DFT results

## ReSi [P213, no. 198]
vdW-DF3-opt2 results
volume of the unit cell: 109.7 Å³
number of atoms in the cell: 8
volume per atom: 13.71 Å³

## C3Si [Pmma, no. 51]
PBEsol results
conventional cell volume: 63.77 Å³
number of formula units Z: 2
volume per atom: 7.971 Å³

## SrPdIrGe2 [I-4m2, no. 119]
HSEsol+SOC results
conventional cell volume (Z = 2): 187.2 Å³
volume per atom: 18.71 Å³

## PtAuInBi [P3m1, no. 156]
r2SCAN results
cell volume (4 atoms): 90.96 Å³

## Cd2Zn2Te3Se [C2, no. 5]
r²SCAN+rVV10 results
unit cell volume: 474.1 Å³
number of formula units Z: 2

## MgCu8 [I4/mmm, no. 139]
HSE06 results
volume of the conventional unit cell (Z = 2): 227.4 Å³

## GaAl4P2As3 [I-4m2, no. 119]
PBEsol results
unit cell volume: 435.8 Å³
number of atoms in the cell: 20

## Sb2SeTe2 [R3m, no. 160]
PET-OMat-S+D3(BJ) (machine-learned potential) results
volume of the unit cell (hexagonal axes): 894.1 Å³
number of atoms in the cell: 30

## MnIr4CuAl2 [P4/mmm, no. 123]
r2SCAN results
unit-cell volume: 107.5 Å³
number of atoms in the cell: 8

## CsGaSbH [P3m1, no. 156]
r2SCAN results
volume of the conventional unit cell: 114.3 Å³
number of atoms in the cell: 4

## Ba2SrBr6 [P-62m, no. 189]
PBEsol results
cell volume: 279.5 Å³
number of atoms in the cell: 9

## BaZnAl3 [I-4m2, no. 119]
optB86b-vdW results
unit-cell volume (10 atoms): 229.1 Å³